DFT results

MgSiTeO$_6$ [P$\bar{3}$1c, #163], (10$\bar{1}$0) face, terminated by SiO$_2$ (out of SiTeO$_2$) over 2 O, Te (out of SiTeO$_2$) and 2 O, from the bulk band edges by HSE06 hybrid DFT -> surface electron affinity 2.2 eV
AuV2S4 [Imm2], (010) surface, ending in Au over 2 S, from the bulk band edges by r2SCAN meta-GGA -> surface electron affinity 4.5 eV
Cu$_4$CdZnSn$_2$S$_8$ [P$\bar{4}$2m, #111], (102) face, terminated by half a layer of S over Cu$_2$ZnSnS$_2$, from the bulk band edges by HSE06 hybrid DFT -> surface electron affinity 4.8 eV
K2PbSnAs2 [P3m1], (11-20) surface, 8.4 Å film by r2SCAN meta-GGA -> surface electron affinity 2.6 eV
Sr$_6$GaN$_5$ [P6$_3$/mcm, #193], (10$\bar{1}$1) face, terminated by GaN over Sr, from the bulk band edges by HSE06 hybrid DFT -> surface electron affinity 1.9 eV
phenakite-type lithium tetrafluoroberyllate, (11$\bar{2}$0) face, terminated by half a layer of F over 2 F and Li$_2$Be, from the bulk band edges by r2SCAN meta-GGA -> surface electron affinity 1.2 eV
AlTiNbO$_6$ [P4$_2$nm, #102], (110) face, terminated by 3 O over Al$_2$Ti$_2$Nb$_2$O$_6$, from the bulk band edges by HSE06 hybrid DFT -> surface electron affinity 4.9 eV
zinc(II) selenide (ZnSe) [R3m, #160], (11$\bar{2}$0) face, d$_{slab}$ = 4.0 Å by HSEsol -> surface electron affinity 3.0 eV; vs measured: ZnSe (F-43m): surface electron affinity 4.09 eV (approximate value)
SrCaCu(PO$_4$)$_2$ [P$\bar{1}$, #2], (010) face, terminated by O (out of SrO) over PO (out of CaPO$_2$), O, CaO (out of CaPO$_2$), O, Sr (out of SrO) and Cu, from the bulk band edges by r2SCAN meta-GGA -> surface electron affinity 6.9 eV
zinc-blende GaN [F-43m], (110) surface, ending in GaN over GaN, from the bulk band edges by r2SCAN meta-GGA -> surface electron affinity 3.9 eV; vs measured: GaN (P63mc): surface electron affinity 4.1 eV
titanium(IV) carbonate (Ti(CO$_3$)$_2$) [P2$_1$/c, #14], (001) face, terminated by half a layer of O over C, 2 O, Ti, 2 O, C and 2 O, from the bulk band edges by HSE06 hybrid DFT -> surface electron affinity 6.0 eV
LiDyP4O12 [C2/c], (110) surface, ending in half a plane of P2O4 over O, from the bulk band edges by HSE06 hybrid DFT (remark: 4f levels left out) -> surface electron affinity 1.4 eV
HfTiO4 [P-1], (-111) surface, ending in O over O and O, from the bulk band edges by r2SCAN meta-GGA -> surface electron affinity 4.2 eV
Cd3Zn2S5 [C2], (100) surface, 4.5 Å film by DFT-LDA -> surface electron affinity 4.2 eV
Ca$_5$AgO$_6$ [C2/m, #12], (10$\bar{1}$) face, terminated by O over Ca$_5$AgO$_4$, from the bulk band edges by HSE06 hybrid DFT -> surface electron affinity 3.2 eV
Ba$_2$SeTe [Pmmn, #59], (001) face, d$_{slab}$ = 9.6 Å by HSEsol -> surface electron affinity 2.4 eV